Simulation summary

* Pb15Zr16TiO48 (space group P1): r2SCAN meta-GGA cell volume V 1158 Å³, number of atoms in the cell 80
* Ag₂PbSnTe₄ (space group #82): DFT (PBEsol) cell volume V 569.0 Å³, number of atoms in the cell 16
* TiZn₃Ga₃ (space group #166): DFT (PBEsol) cell volume V (hexagonal axes) 340.4 Å³, number of atoms in the cell 21
* TiTaC₂ (space group #166): SevenNet-l3i5 (machine-learned potential) cell volume V (hexagonal axes, Z = 3) 128.9 Å³
* IrAl₂ (space group #63): r2SCAN meta-GGA cell volume V 543.0 Å³, number of atoms in the cell 36, volume per atom 15.08 Å³
* LaHfNO2 (space group Imma): DFT (PBEsol) cell volume V 273.1 Å³, number of atoms in the cell 20, volume per atom 13.65 Å³
* PbHg4S3Se2 (space group I4mm): r2SCAN meta-GGA cell volume V (20 atoms) 470.3 Å³
* L10 NiZn (space group P4/mmm): DFT-LDA cell volume V (Z = 1) 22.28 Å³
* Rb2Li2OBr2 (space group I4/mmm): MACE-MPA-0 (machine-learned potential) cell volume V (14 atoms) 354.7 Å³, volume per atom 25.33 Å³
* BaSiN2 (space group Cmce): r2SCAN meta-GGA cell volume V 487.7 Å³, number of atoms in the cell 32
* CsGdHgSe₃ (space group #63): r2SCAN+rVV10 cell volume V (Z = 4) 749.3 Å³
* Rb3YF6 (space group I4/mmm): MACE-MPA-0 (machine-learned potential) cell volume V (Z = 2) 506.7 Å³, volume per atom 25.33 Å³
* Sr₂CdAs₂ (space group #36): r2SCAN meta-GGA cell volume V (Z = 4) 580.0 Å³, volume per atom 29.00 Å³
* ZrRu₃B (space group #221): r2SCAN meta-GGA cell volume V 69.10 Å³, number of formula units Z 1
* antifluorite dipotassium oxide (space group #225): DFT (PBEsol) cell volume V 254.4 Å³, number of formula units Z 4, volume per atom 21.20 Å³
* RbAlSiO₄ (space group #82): r2SCAN meta-GGA cell volume V (14 atoms) 229.2 Å³, volume per atom 16.37 Å³
* ZrTe3 (space group P4/nmm): DFT (PBEsol) cell volume V 221.9 Å³, number of atoms in the cell 8, volume per atom 27.74 Å³
* Li₁₄P₂O₃N₆ (space group #147): r2SCAN+rVV10 cell volume V 217.2 Å³, number of atoms in the cell 25
* Zr₄NiCu (space group #65): optPBE-vdW cell volume V 230.1 Å³, number of atoms in the cell 12
* Be₂Cd₄Se₃Te₃ (space group #156): PET-OMAD-S (machine-learned potential) cell volume V (12 atoms) 324.9 Å³
* calcite-type zinc carbonate: DFT-LDA cell volume V (hexagonal axes) 267.3 Å³, number of atoms in the cell 30
* TiAl (space group P4/nmm): r2SCAN meta-GGA cell volume V (4 atoms) 65.30 Å³
* CrB-type HfPt: PET-OMATPES (a learned potential that was trained on r2SCAN), at its own relaxed structure and not DFT's cell volume V (Z = 4) 148.1 Å³
* Ba2NiO4 (space group I4/mmm): r2SCAN meta-GGA cell volume V 203.7 Å³, number of atoms in the cell 14
* Rb₂LaBiS₄ (space group #10): HSE06 hybrid DFT cell volume V (Z = 1) 237.9 Å³
* Ca₆PdPt₅ (space group #65): r2SCAN meta-GGA cell volume V (24 atoms) 501.8 Å³
* BeZnGe₂N₄ (space group #121): HSE06 hybrid DFT cell volume V (Z = 2) 162.0 Å³, volume per atom 10.13 Å³
* AgInSnSe₄ (space group #82): HSE06 hybrid DFT cell volume V 406.9 Å³, number of atoms in the cell 14, volume per atom 29.07 Å³
* γ-CuBr (space group F-43m): DFT (PBEsol) cell volume V 174.6 Å³, number of formula units Z 4
* AgCd (space group #166): DFT (PBEsol) cell volume V (hexagonal axes) 109.2 Å³, number of formula units Z 3, volume per atom 18.19 Å³
* BaSrNiWO₆ (space group #216): r2SCAN+U+rVV10 cell volume V (Z = 4) 506.0 Å³, volume per atom 12.65 Å³
* Ag₂HgSnS₂Se₂ (space group #5): PET-OMat-S (machine-learned potential) cell volume V 869.1 Å³, number of formula units Z 4